Crystal & Symmetry & Functional & Conventional cell volume (hexagonal axes, Z = 6) [Å³] \\
\hline
Rh2Se3 & R-3c & r2SCAN+rVV10 & 563.4 \\